## ZrFeIrIn (F-43m)
r2SCAN meta-GGA results
conventional cell volume: 259.3 Å³
number of atoms in the cell: 16

## NbW2RuC4 (Cmm2)
HSE06 hybrid DFT results
conventional cell volume: 164.5 Å³
number of atoms in the cell: 16

## La₄As₂P (Cmcm)
r2SCAN+rVV10 results
conventional cell volume (28 atoms): 837.5 Å³

## Mg2SnHg2Se5 (R3m)
MACE-MPA-0 (machine-learned potential) results
conventional cell volume (hexagonal axes): 713.5 Å³
number of atoms in the cell: 30

## Na₂CsNbO₄ (I-42m)
GGA-PBEsol results
conventional cell volume: 283.3 Å³
number of formula units Z: 2
volume per atom: 17.71 Å³

## Ga₂GeO₅ (Cmcm)
r2SCAN meta-GGA results
conventional cell volume (Z = 4): 342.1 Å³

## La₅Al₂Ge (I4/mcm)
r2SCAN meta-GGA results
conventional cell volume (Z = 4): 959.0 Å³

## CaBi₂HfO₆ (R3)
MACE-MPA-0 (machine-learned potential) results
conventional cell volume (hexagonal axes, Z = 3): 461.0 Å³

## Cd₂OS (I-42d)
SevenNet-l3i5 (machine-learned potential) results
conventional cell volume (Z = 4): 337.0 Å³

## Mg₃Al (Fmmm)
EAM (force field) results
conventional cell volume: 336.3 Å³
number of atoms in the cell: 16
volume per atom: 21.02 Å³

## FeCuC (P2₁/m)
r2SCAN meta-GGA results
conventional cell volume (72 atoms): 797.8 Å³
volume per atom: 11.08 Å³

## CaLaZn₂As₂ (P-3m1)
PET-OMat-S (machine-learned potential) results
conventional cell volume (6 atoms): 136.6 Å³
volume per atom: 22.76 Å³